r2SCAN with spin–orbit coupling predicts that negative charge carriers (e⁻) in monoclinic ZnPSeS2 (C2/m, monoclinic) has a S (900 K, doping 1e+18 cm⁻³) of -596 μV K⁻¹, a S (900 K, doping 1e+19 cm⁻³) of -403 μV K⁻¹, a S (900 K, doping 1e+20 cm⁻³) of -243 μV K⁻¹ and a S (900 K, doping 1e+21 cm⁻³) of -138 μV K⁻¹. r2SCAN with spin–orbit coupling gives hexagonal Hf3Co2NiGa3 (P-62m, hexagonal) a local orbital moment on Co for spin quantisation along the a axis of 0.050 Bohr magnetons. r2SCAN+U predicts that Mg2InMoO6 (P1) (at 600 K) has a lattice thermal conductivity along the a axis of 3.3 W/m·K, a b-axis lattice thermal conductivity of 3.3 W/m·K and a κ_L,c of 3.3 W/m·K. DFT-r2SCAN gives rock-salt NbC (Fm-3m) a spectral position of the reflectivity minimum of 450 nm and a reflectance at the dip of 33 %. PBEsol+D3(BJ) gives orthorhombic CSe2 (Cmce, orthorhombic) (at a pressure of 1.5 GPa) (remark: doubtful: it relaxed to a cell whose proportions differ from the given one's by over 8%) a calculated lowest direct bandgap of 1.407 eV. DFT-PBEsol predicts that tetragonal Ca2CrO4 (I4/mmm, tetragonal) (ferromagnetic (110) sheets with alternating magnetization) has a density ρ of 4.074 g/cm³ and a mean NN distance of 1.986 Å. r2SCAN with spin–orbit coupling gives negative charge carriers (e⁻) in orthorhombic GaTeCl (Pnnm, orthorhombic) a S (300 K, doping 1e+18 cm⁻³) of -563 μV K⁻¹, a S (300 K, doping 1e+19 cm⁻³) of -366 μV K⁻¹, a S (300 K, doping 1e+20 cm⁻³) of -181 μV K⁻¹ and a S (300 K, doping 1e+21 cm⁻³) of -54 μV K⁻¹. TM predicts that a (11-20)-oriented rhombohedral ordered Mg0.4Cd0.6Se0.6Te0.4 surface (R3m, rhombohedral) (6.6 Å thick film) (remark: doubtful: it includes the strain energy of another functional's geometry) has a γ_surf of 0.39 J/m2. DFT-r2SCAN gives tetragonal Ni8Be8H (P4/mmm, tetragonal) a magnetic moment of 0.00 μ_B/atom. r2SCAN+rVV10 gives the β-MoTe2(001)/orthorhombic MgGeN2(100) interface (remark: this method failed a lab check: work of separation) a W_sep of 0.48 J/m2. WC predicts that chalcopyrite CdSiP2 has a harmonic mean of the directional hole effective masses of 0.272 m0. Experiment gives CdSiP2 (I-42d) a hole mass of 0.7 m_e (chalcopyrite). DFT-r2SCAN gives cubic La4Ir6O19 (I23, cubic) a largest atomic magnetic moment of 0.63 Bohr magnetons, a μ_0M of 0.06 T and an energy of the lowest non-ferromagnetic order relative to the ferromagnetic state of -8 meV per magnetic atom.